Calculated properties

formula; space group; functional; L*; color coordinate a*; CIELAB b*; CIELAB chroma
Y2RhIrAl4; Amm2; r2SCAN; 78; 3; 7; 8
tetragonal Ba₂Ir₃InSn₄; P4̄m2, no. 115; r2SCAN; 78; 1; 18; 18
rhombohedral BaPt₃; R3̄m, no. 166; r2SCAN; 79; -1; 5; 5
tetragonal Ca₂CuZn₄Si₃; P4̄m2, no. 115; r2SCAN; 74; -2; -4; 4